Within DFT-r2SCAN, Mn3FeTe6 in P-31c is found to have a unit cell volume of 524.4 Å³, a number of formula units Z of 2 and a volume per atom of 26.22 Å³.
Within DFT (LDA), rock-salt TaC is found to have a unit cell volume (Z = 4) of 85.83 Å³.
Within DFT-r2SCAN, SrAl2SiO6 in C2/c is found to have a unit cell volume of 524.0 Å³ and a number of formula units Z of 4.
Within vdW-DF3-opt2, WAuNi2 in I-4m2 is found to have a unit cell volume of 106.9 Å³ and a number of atoms in the cell of 8.
Bi3Ge6MoO18 in P3 was studied in DFT-r2SCAN, where its unit cell volume equals 408.0 Å³ and its number of atoms in the cell equals 28.
Within DFT (LDA), Ca5S4Se in C2/m is found to have a unit cell volume of 448.2 Å³ and a number of formula units Z of 2.
Cu2InGaSe4 in Aem2 was studied in DFT-PBE, where its unit cell volume equals 774.7 Å³ and its number of atoms in the cell equals 32.
Within DFT-PBE, MgHg3Te4 in Cm is found to have a unit cell volume of 585.0 Å³, a number of formula units Z of 2 and a volume per atom of 36.56 Å³.
CdHg3ZnSe5 in R3m was studied in DFT-PBEsol, where its unit cell volume (hexagonal axes) equals 820.9 Å³, its number of formula units Z equals 3 and its volume per atom equals 27.36 Å³.
Within DFT-r2SCAN, VMn2Co in Fm-3m (remark: doubtful) is found to have a unit cell volume of 200.2 Å³ and a number of formula units Z of 4.
Ca2TiSiO6 in P21/c was studied in DFT-r2SCAN, where its unit cell volume (20 atoms) equals 202.4 Å³ and its volume per atom equals 10.12 Å³.
Within PET-OMat-S (machine-learned potential), AgGaTe2 in Ama2 is found to have a unit cell volume of 1027 Å³ and a number of atoms in the cell of 32.
Within Stillinger-Weber (force field), Hg6S3Se2Te in P31m is found to have a unit cell volume (12 atoms) of 328.6 Å³ and a volume per atom of 27.38 Å³.
VMn2Sn in Fm-3m was studied in MACE-MPA-0 (machine-learned potential), where its unit cell volume equals 224.6 Å³ and its number of atoms in the cell equals 16.
Zn3Zr2TiN6 in C2/m was studied in DFT-PBEsol, where its unit cell volume (Z = 2) equals 262.6 Å³ and its volume per atom equals 10.94 Å³.
TaPtAs2Br2 in Pm was studied in PBE+D3(BJ), where its unit cell volume (6 atoms) equals 133.8 Å³ and its volume per atom equals 22.29 Å³.
Within MACE-MPA-0+D3(BJ) (machine-learned potential), AlInSi2S6 in Cm is found to have a unit cell volume of 419.1 Å³ and a number of atoms in the cell of 20.
AlSi5B23 in P1 was studied in r2SCAN+rVV10, where its unit cell volume equals 283.3 Å³ and its number of formula units Z equals 1.
Ti2PdAuGa4 in Amm2 was studied in DFT-PBEsol, where its unit cell volume (Z = 2) equals 253.6 Å³.
BaRhSeO6 in P312 was studied in DFT-PBEsol, where its unit cell volume equals 127.6 Å³ and its number of atoms in the cell equals 9.
FePtPdNi in R3m was studied in PET-OMat-S (machine-learned potential), where its unit cell volume (hexagonal axes) equals 163.9 Å³ and its number of atoms in the cell equals 12.
Sc4MgRhIr2 in R-3m was studied in DFT-r2SCAN, where its unit cell volume (hexagonal axes, 24 atoms) equals 419.0 Å³.
Within MACE-MPA-0 (machine-learned potential), Mn2Fe4AlSn5 in Immm is found to have a unit cell volume of 428.4 Å³ and a number of formula units Z of 2.
Within MACE-MPA-0 (machine-learned potential), PdAgO2 in C2/m is found to have a unit cell volume (16 atoms) of 232.1 Å³.